| formula | symmetry | method | average interband dielectric loss factor ε″ over the 800–2500 nm band |
|---|---|---|---|
| Er3Cu4Sn4 | C2/m, no. 12 | DFT-r2SCAN | 21 |
| Ba2AlSn2 | Ibam, no. 72 | DFT-r2SCAN | 8.3 |
| Ti2CAs | P63/mmc, no. 194 | DFT-r2SCAN | 25 |
| Ti3MnRu2 | P4/mmm, no. 123 | DFT-r2SCAN | 39 |